Calculated properties

Calculations on Ce4IrRuFe2Si4 in I-42m with GGA-PBEsol (remark: another spin order may be lower) yield a total magnetic moment per formula unit of 1.91 μB.
Calculations on Ir4Si3 in Pnma with r²SCAN yield a total magnetic moment per formula unit of 0.00 μB.